First-principles data

DFT (r2SCAN) predicts that Ba₂MgAu₃As₄ in P4̄m2, no. 115 has an absorption cross section per unit volume of a small sphere in water from 400 to 700 nm of 14 μm²/μm³ and an absorption cross section per unit volume of a small sphere in water from 700 to 1350 nm of 8.9 μm²/μm³.
DFT (LDA) predicts that In2AlGaB2P6 in P1 (remark: doubtful: it includes the strain energy of another functional's geometry) has a ΔEf of -0.22 eV per atom.
DFT (r2SCAN) gives Mg₂B in R3̄m, no. 166 a C11 of 190 GPa, a C12 of 34.0 GPa, a C13 of 17.7 GPa, a C33 of 119 GPa, a C44 of 23.6 GPa and a C14 of 3.4 GPa.
hybrid DFT (HSE06) gives Na2YIrO6 in P21/c a largest sphere-integrated Ir moment magnitude of 0.78 μB and a largest sphere-integrated O moment magnitude of 0.23 μB.
DFT (r2SCAN) gives a (112̄0) slab of V₃AgS₆ in R3̄, no. 148 (10.9 Å film) a vacuum work function of 5.69 eV.
DFT (r2SCAN) gives Ti₃GaC₂ MAX phase an Im ε_inter at ħω = 3 eV of 15 and an Im ε_inter at ħω = 5 eV of 13.
DFT (r2SCAN) gives Nb2CoPt in P4/mmm an asymptotic Curie temperature of -172 K.
r2SCAN + SOC gives Rb₃CaMg₂Br₉ in P3̄m1, no. 164 a valence-band spin-orbit splitting ΔSO of 0.28 eV, a valence-band spin splitting Δv of 0.00 meV, a valence-band spin-splitting coefficient α of 0.00 eV Å, an energy separation of the spin-split conduction bands of 0.00 meV and a spin-splitting strength α in the conduction band of 0.00 eV Å.
DFT (r2SCAN) gives a (331) slab of L21 MnCo₂As a vacuum work function of 4.46 eV.
DFT (r2SCAN) gives Y₃Zn₈ in Immm, no. 71 a wavelength of the dip in reflectivity of 460 nm and a R at the reflectance dip of 36 %.
DFT (PBEsol) predicts that neptunium(II) oxide in Fm3̄m, no. 225 has a B0 of 202 GPa.
DFT (r2SCAN) gives NiAs-type PtSn (at 600 K) a heat-carrier mean free path (median) of 17 nm, a median speed of heat-carrying phonons of 1.7 km/s and a κ-weighted median phonon relaxation time of 7.0 ps.
DFT (r2SCAN) predicts that CuCd(SeO3)2 in P21/c has a me*[010] of 25 mₑ.
r2SCAN with the coupling to phonons gives ZrTiN₂ in R3̄m, no. 166 a linear specific heat coefficient at the r2SCAN level of 6.59 mJ/(mol K²).
DFT (r2SCAN) predicts that NaI₃O₈ in P4̄, no. 81 (at 300 K) has an upper cut-off frequency enclosing 50% of the integrated spectral thermal conductivity κ(ω) for 100 nm grains of 32 cm⁻¹ and an upper cut-off frequency enclosing 90% of the integrated spectral thermal conductivity κ(ω) for 100 nm grains of 177 cm⁻¹.
DFT (r2SCAN) gives GaV₃O₉ in C2/c, no. 15 a B0 of 44 GPa.
r2SCAN with HSE06 band edges gives V on Li's site in Cs3LiTi7O16 in P1 (in the growth that favours it most) (remark: further charges may be stable) a formation energy ΔEf with the Fermi level at the center of the bandgap of -3.69 eV.
DFT (PBEsol) gives Y₂Co₃RuGe₄ in P4̄m2, no. 115 a ΔEf of -0.67 eV per atom.
r2SCAN+rVV10 predicts that a (111) slab of Ag₃Ge₅P₆ in I4̄3m, no. 217 (remark: may be polar) has a specific surface energy of 1.09 J/m^2.
DFT (r2SCAN) gives HfTa₂Ru₃ in P4/mmm, no. 123 a ΔEf of -0.51 eV per atom.
r2SCAN+rVV10 gives C₁₀H₁₆N₄O₉Pb in P1̄, no. 2 a ΔEf of -0.55 eV per atom.
DFT (r2SCAN) gives HfNiAl₂ in Cmcm, no. 63 an absorptive part ε2 of the interband dielectric function averaged from 800 to 2500 nm of 29.
DFT (r2SCAN) gives Li₂Cu₂O(SO₄)₂ in P4₂, no. 77 a ΔEf of -1.54 eV per atom.
DFT (r2SCAN) predicts that Sc₆Ge₂SbTe₃ in C2/m, no. 12 has an absorption cross section per unit volume of a small sphere in water from 400 to 700 nm of 14 μm²/μm³ and an absorption cross section per unit volume of a small sphere in water from 700 to 1350 nm of 4.1 μm²/μm³.
r2SCAN+rVV10 with HSE06 band edges predicts that a Mn atom occupying a Bi lattice site in bismuth tellurium iodide in P2₁/m, no. 11 has a no. of unpaired electrons for defect charge +1 of 3, a no. of unpaired electrons for defect charge 0 of 4 and a no. of unpaired electrons for defect charge -1 of 5.
DD-r2SCANH with spin-orbit coupling gives defect chalcopyrite zinc gallium sulfide a calculated band gap Eg of 4.20 eV.
r2SCAN+rVV10 gives a (110) slab of CsMoOBr₂F₃ in C2/m, no. 12 a specific surface energy of 0.17 J/m^2.
r2SCAN+rVV10 gives LaAlTe2 in Pm (at 300 K) an a-axis κph within one 100 nm crystallite of 3.7 W m⁻¹ K⁻¹, a single-grain lattice thermal conductivity κl (b axis, 100 nm grain) of 3.9 W m⁻¹ K⁻¹ and a κL along c in a single 100 nm grain of 3.1 W m⁻¹ K⁻¹.
DFT (r2SCAN) gives Sc6C2PS3 in C2/m a Re εr at 633 nm wavelength of 15 and a dielectric loss factor ε″ at 633 nm wavelength of 6.1.
r2SCAN+rVV10 with HSE06 band edges gives Bi2Te3 on antimonene (remark: unreliable, as it has next to no gap; this method failed a lab check: barrier for holes) an Ev(antimonene) - Ev(Bi₂Te₃) of 0.696 eV.
r2SCAN+rVV10 shifted to the HSE06 gap gives Rb₃Re₂OBr₁₀ in I4/mmm, no. 139 a calculated absorption edge offset above Eg of 0.06 eV and a lowest photon energy with direct absorption coefficient α_dir ≥ 10 μm⁻¹ of 1.37 eV.
r2SCAN+rVV10 gives a (101) slab of Ba₄Sb₂Te in Pnma, no. 62 (remark: may be polar) a specific surface energy of 0.57 J/m^2.